Calculations on Ni2VGe [No. 194] with DFT (r2SCAN) yield a unit cell volume of 100.0 Å³ and a number of atoms in the cell of 8.

Calculations on LiPbInSe3 [Cmcm] with r²SCAN+rVV10 yield a conventional cell volume (Z = 4) of 557.0 Å³.

With DFT-PBE, we obtain for Cs2AgScF6 [Fm-3m] a cell volume V (Z = 4) of 756.2 Å³.

Calculations on Nd2SbO [P4/nmm] with DFT (r2SCAN) yield a cell volume V of 194.6 Å³ and a number of atoms in the cell of 8.

With DFT (r2SCAN), we obtain for Cs2LiIrF6 [No. 225] a cell volume of 630.0 Å³ and a number of formula units Z of 4.

With DFT (r2SCAN), we obtain for Zr4SiC3 [No. 63] a cell volume V (32 atoms) of 459.2 Å³.

With r²SCAN+rVV10, we obtain for Rb5S2Cl [Pnma] a cell volume V of 1093 Å³ and a number of atoms in the cell of 32.

With MEAM (force field), we obtain for CoPd [No. 187] a cell volume V (2 atoms) of 26.32 Å³.